Simulation summary

## Ba6Y2PtRu3O18 [P3m1], 99Ru Mössbauer spectrum
DFT (r2SCAN) results
mean isomer shift against Ru metal: -0.03 mm/s